Calculated properties

r2SCAN meta-GGA run on Co4Fe (I4/m, No. 87) finished: mass density = 8.70 g/cc, cohesive energy per atom = 4.78 eV per atom, DOS at the Fermi level = 0.72 per eV per atom
r²SCAN+rVV10 run on glassy 22.2Nb2O5·4.4Al2O3·73.4TeO2 (remark: a learned potential made the glass) finished: ρ = 4.97 g/cc
HSE06 hybrid DFT run on ScIn2Al2N5 (Cm) finished: mass density = 5.091 g/cc, avg. NN distance rNN = 1.979 Å, lattice constant a = 10.93 Å, cell length b = 3.315 Å, c-axis lattice parameter = 8.206 Å, β (conventional cell) = 119.0 °
r2SCAN meta-GGA run on HgBeTe2 (I-42d) finished: mass density = 6.85 g/cc, decomposition energy ΔEd (compound minus competing phases) = 19 meV atom⁻¹, cohesive energy per atom = 2.51 eV per atom
HSE06 hybrid DFT run on Fe2IKO6 (R3, No. 146) finished: mass density = 4.662 g/cc, avg. NN distance rNN = 1.931 Å, lattice constant a = 5.571 Å, c-axis lattice parameter = 14.86 Å, K-site bond length averaged over the 6 nearest neighbours = 2.699 Å
r²SCAN+U run on Mn7O18Ti2 (C2/m, No. 12) finished: mass density = 4.71 g/cc, decomposition energy ΔEd (compound minus competing phases) = 14 meV atom⁻¹
r2SCAN meta-GGA run on Ag2CuSSe3Si (Cm, No. 8) finished: mass density = 5.325 g/cc, avg. NN distance rNN = 2.308 Å, lattice constant a = 7.610 Å, cell length b = 7.796 Å, c-axis lattice parameter = 7.153 Å, β (conventional cell) = 122.1 °
r²SCAN+rVV10 run on amorphous Si54B31P15 oxide (remark: a learned potential made the glass) finished: ρ = 2.22 g/cc
r2SCAN meta-GGA run on Bi15Co13Zr15 (R3m, No. 160) finished: mass density = 9.95 g/cc, decomposition energy ΔEd (compound minus competing phases) = 11 meV atom⁻¹, cohesive energy per atom = 4.62 eV per atom, DOS at the Fermi level = 0.04 per eV per atom
r2SCAN meta-GGA run on Fe2SnGe (P21) finished: mass density = 8.19 g/cc, decomposition energy ΔEd (compound minus competing phases) = 300 meV atom⁻¹, cohesive energy per atom = 3.87 eV per atom, DOS at the Fermi level = 0.35 per eV per atom
r2SCAN meta-GGA run on Hf4Pd3Se (Amm2, No. 38) finished: mass density = 12.49 g/cc, decomposition energy ΔEd (compound minus competing phases) = 135 meV atom⁻¹, cohesive energy per atom = 5.75 eV per atom, DOS at the Fermi level = 0.62 per eV per atom
r2SCAN meta-GGA run on O3Rb2Sn2 (I213, No. 199) finished: mass density = 4.65 g/cc, decomposition energy ΔEd (compound minus competing phases) = -62 meV atom⁻¹, cohesive energy per atom = 3.91 eV per atom
r²SCAN+rVV10 run on amorphous Hf33Al30Y24Ta13 oxide (remark: a learned potential made the glass) finished: ρ = 6.76 g/cc
r²SCAN+rVV10 run on CrGaS3 (Cmc21, No. 36) finished: mass density = 3.750 g/cc, avg. NN distance rNN = 2.284 Å, lattice constant a = 3.597 Å, cell length b = 18.32 Å, c-axis lattice parameter = 5.857 Å, average bond length from Ga to its 4 closest atoms = 2.271 Å
r2SCAN meta-GGA run on Hf5Sc3 (Pmm2, No. 25) finished: mass density = 9.25 g/cc
r2SCAN meta-GGA run on B2O12Rb3Ta3 (P-62m, No. 189) finished: mass density = 6.29 g/cc, cohesive energy per atom = 6.48 eV per atom